Calculated properties

Compound  Space group  Case  Functional  Remark  Result
tetragonal AgCu3La2Sn4  P-4m2  -  r²SCAN  -  number of electrons in occupied 5d states per La atom 2.2; E_F-referenced center of mass of the occupied La 5d partial DOS -2.23 eV; number of electrons in occupied 4f states per La atom 0.2; E_F-referenced center of mass of the occupied La 4f partial DOS -1.51 eV; number of electrons in occupied 3d states per Cu atom 9.7; E_F-referenced center of mass of the occupied Cu 3d partial DOS -3.26 eV
orthorhombic AgC2N3  Cmcm  uniaxial strain ∥ [001]: +1%  HSE  doubtful  hole conductivity effective mass (directional harmonic mean) 1.133 m_0
monoclinic IrSSi  P2_1/c  at T = 300 K  r²SCAN  -  median mean free path (MFP) of heat-conducting phonons 200 nm; median group velocity v_g of the heat carriers 3.0 km s⁻¹; median τ of heat-carrying phonons 63 ps
Sr2InBiN  P4/mmm  -  r2SCAN+rVV10  -  400–700 nm absorption cross section per volume of a sphere in water in the small-particle limit 18 μm²/μm³; 700–1350 nm absorption cross section per volume of a sphere in water in the small-particle limit 5.3 μm²/μm³